Sr2Ag3InAl4 (P-4m2, No. 115)
functional: DFT-r2SCAN
wavelength of the reflectance dip: 430 nm
R at the reflectance dip: 47 %

Be2CuGaTe4 (I-42m, No. 121)
functional: DFT (LDA)
elastic stiffness constant C13: 47.14 GPa
elastic stiffness constant C33: 94.87 GPa
elastic stiffness constant C44: 44.97 GPa
ν_VRH: 0.267
speed of sound (longitudinal, polycrystalline): 4.333 km s⁻¹
aggregate shear-wave velocity VS: 2.442 km s⁻¹

SrCaSi(001) (Pnma, No. 62)
functional: HSE06, as a correction to r2SCAN+rVV10
remark: about 0.4 eV more on a face of like energy
surface IP (HSE06, most stable facet): 2.55 eV
surface HSE06 electron affinity: 1.72 eV

CaV4O9 (P4/n, No. 85)
functional: r2SCAN+U
energy separation to the next valence band of the same spin: 0.00 eV

Cu3AsSeS3 (Cm, No. 8), 300 K
functional: DFT-r2SCAN
force from third-order IFCs as % of that from second-order IFCs at classical thermal displacements: 25
100 × τ_4ph⁻¹/τ_total⁻¹ for heat-carrying modes: 11
tunnelling contribution as a percentage of thermal conductivity: 4

ZrTiN2 (R-3m, No. 166)
functional: OFR2
density of states N(E) averaged over approximately EF ± 0.2 eV: 0.397 states/eV per atom
mean magnitude of the group velocity on the Fermi surface: 6.664 10⁵ m/s
total energy with respect to the P-6m2 structure: -83.64 meV per atom

FeCo6Ni2 (Immm, No. 71)
functional: DFT-PBEsol
density of states N(E) averaged over approximately EF ± 0.2 eV: 1.126 states/eV per atom
degree of spin polarisation around EF: -69.75 %
Hill shear modulus: 104.4 GPa
VRH-averaged elastic modulus E: 272.7 GPa
highest spin moment of any atom: 2.464 μB
ν_VRH: 0.306

Sr2GeO4 (strontium orthogermanate) (Fddd, No. 70), strontium self-interstitial, optimal growth conditions for forming the defect
functional: r2SCAN with HSE06 band edges
remark: further charges may be stable
formation energy E_f of the defect with charge +2 for a Fermi level at the top of the valence band: -2.09 eV

RbB3N2H12 (P2_1/c, No. 14)
functional: DFT-r2SCAN
electron effective mass me* along the b direction: 1.5 mₑ
conduction-band effective mass at 6° from the a axis: 1.5 mₑ
electron effective mass in a direction tilted 6 degrees from the perpendicular to the ab plane: 4.4 mₑ

Al2GeTe (I-42d, No. 122)
functional: DFT-HSE06
theoretical smallest direct gap: 1.61 eV

C2/m Ni3Sn4(001) on P21/m ZrS3(001)
functional: r2SCAN+rVV10
shortest interatomic distance across the interface: 2.23 Å
interfacial dipole: -0.55 eV

CaCo2B2 (I4/mmm, No. 139)
functional: DFT-r2SCAN
shear modulus of elasticity: 84.8 GPa
tensile modulus: 203 GPa
Poisson's ratio: 0.20
mass per unit volume: 4.82 g/cc
bulk modulus (K): 104 GPa
elastic anisotropy (universal index): 1.1

Rb2NaAsBr6 (P2_1/c, No. 14)
functional: DFT-r2SCAN
Eg (r2SCAN, no SOC): 2.96 eV

Ca4Zn (P-42_1c, No. 114)
functional: DFT-r2SCAN
E_form: -0.07 eV per atom

MgGeP2 (I-42d), Ge on Mg's site
functional: r2SCAN with HSE06 band edges
unpaired electron count at charge +2: 0.00
unpaired electron count at charge +1: 1
unpaired electron count at charge 0: 0.00

TaO(PO4) (tantalum oxide phosphate) (Pnma, No. 62)
functional: DFT-r2SCAN
splitting of the top two valence bands: 0.00 eV

BaCaMg2Pd (P4/mmm, No. 123)
functional: DFT-r2SCAN
principal component of the electric field gradient at the palladium site: 12.2 ×10²¹ V/m²
asymmetry parameter η of the Pd EFG tensor: 0.00
unsigned quadrupole coupling constant (QCC) of Pd: 194 MHz
highest-frequency Pd NQR line: 58.3 MHz

Sr2ScPuO6 (P2_1/c, No. 14)
functional: DFT-r2SCAN
magnetisation μ0M: 0.25 T

α-quartz GeO2 (P3121), Ge vacancy
functional: DFT-r2SCAN
remark: v_Ge(-4) may not be converged; v_Ge can rearrange into a lower defect
metastable (3−/4−) defect level above the top of the valence band: 3.24 eV

CaMgGeSiN4 (P1, No. 1), (2+2) SL
functional: revTPSS
theoretical band-gap energy: 2.98 eV

TlYBi2O6 (R3, No. 146)
functional: DFT-r2SCAN
hull distance: 62 meV per atom
crystal binding energy relative to isolated atoms: 4.54 eV per atom
mass per unit volume: 8.53 g/cc
spin-orbit-corrected formation energy per atom: -1.661 eV per atom

Zr2Sb (I4/mmm, No. 139)
functional: DFT-r2SCAN
imaginary part of the interband dielectric function at 0.5 eV: 45
imaginary part of the interband dielectric function at 0.75 eV: 36
imaginary part of the interband dielectric function at 1 eV: 32
imaginary part of the interband dielectric function at 1.25 eV: 27
imaginary part of the interband dielectric function at 1.5 eV: 28
imaginary part of the interband dielectric function at 2 eV: 15

Pm-3m BaSnO3(100) on P-3m1 La2O3(0001)
functional: r2SCAN+rVV10 with HSE06 band edges
ΔEv (BaSnO3 relative to La2O3): -0.845 eV
ΔEc (BaSnO3 relative to La2O3): -3.53 eV

Ti2Au (I4/mmm, No. 139)
functional: DFT-HSE06
density of states N(E) averaged over approximately EF ± 0.2 eV: 0.276 states/eV per atom
mean magnitude of the group velocity on the Fermi surface: 5.837 10⁵ m/s